Calculated properties

Task: estimate the r²SCAN+rVV10 result for beta-V2O5 (space group P21/m).
Answer: ΔEf -2.49 eV atom⁻¹
In experiments on V2O5 (Pmmn), the formation enthalpy is -1550.2 kJ/mol (298 K).

Task: estimate the r²SCAN+U+rVV10 result for RbMnSn2Br8 (space group P-1, #2).
Answer: ΔEf -1.03 eV atom⁻¹

Task: estimate the GGA-PBEsol result for HgZn2Cd2STe4 (space group P1, #1) (ordered, space group P1, 56% unlike pairs).
Answer: ΔEf -0.38 eV atom⁻¹

Task: estimate the r²SCAN result for K2Ag3S2I (space group R-3m, #166).
Answer: ΔEf -0.77 eV atom⁻¹

Task: estimate the r²SCAN result for Bi12SnO20 (space group I23, #197).
Answer: ΔEf -1.33 eV atom⁻¹

Q: What does SevenNet-l3i5 (machine-learned potential) give for CaZn3In (space group I4mm, #107)?
A: The ΔEf is -0.24 eV atom⁻¹.

Task: estimate the r²SCAN result for La3Pd4As4 (space group Immm, #71).
Answer: ΔEf -1.19 eV atom⁻¹

Task: estimate the r²SCAN result for Ni2CuGa2 (space group P4/mbm, #127).
Answer: ΔEf -0.22 eV atom⁻¹

Q: What does r²SCAN give for LiYI4 (space group P2/c, #13)?
A: The ΔEf is -1.52 eV atom⁻¹.

Q: What does r²SCAN give for La3ZrN4 (space group P2/c, #13)?
A: The ΔEf is -1.61 eV atom⁻¹.

Q: What does r²SCAN+D4 give for rock-salt calcia?
A: The ΔEf is -3.25 eV atom⁻¹.
Experimentally, CaO (Fm-3m) has a formation enthalpy of -152 kcal/mol.

Task: estimate the GGA-PBEsol result for Ag6AsPSe8 (space group Pm, #6).
Answer: ΔEf -0.05 eV atom⁻¹

Task: estimate the PET-MAD-S 1.6 (machine-learned potential) result for InGaAl3Sb5 (space group Cm, #8).
Answer: ΔEf -0.24 eV atom⁻¹

Q: What does r²SCAN give for Ta2V3Co (space group R-3m, #166)?
A: The ΔEf is -0.17 eV atom⁻¹.

Q: What does r²SCAN+rVV10 give for Cs2FeTe2 (space group Ibam, #72)?
A: The ΔEf is -0.86 eV atom⁻¹.

Q: What does MACE-MPA-0 (machine-learned potential) give for TaFe4Zn (space group F-43m)?
A: The ΔEf is -0.10 eV atom⁻¹.

Q: What does r²SCAN+rVV10 give for Ga4Bi3As (space group P-43m)?
A: The ΔEf is -0.06 eV atom⁻¹.

Q: What does r²SCAN give for MnRuIr2 (space group P4/mmm, #123)?
A: The ΔEf is -0.17 eV atom⁻¹.

Q: What does HSE give for MgPd5In2 (space group I4/mmm, #139)?
A: The ΔEf is -0.71 eV atom⁻¹.

Q: What does r²SCAN give for Ba8PdAg2 (space group C2/m, #12)?
A: The ΔEf is -0.20 eV atom⁻¹.

Task: estimate the r²SCAN result for Mg2IrZn2 (space group C2/c, #15).
Answer: ΔEf -0.29 eV atom⁻¹

Task: estimate the MACE-MPA-0 (machine-learned potential) result for Ba6Bi3O2 (space group I4/mmm).
Answer: ΔEf -1.55 eV atom⁻¹

Q: What does MACE-MPA-0 (machine-learned potential) give for Mg3Zr2TiN6 (space group C2/m, #12)?
A: The ΔEf is -1.35 eV atom⁻¹.

Task: estimate the r²SCAN+rVV10 result for Rb4AgCl6 (space group P4/mnc, #128).
Answer: ΔEf -1.83 eV atom⁻¹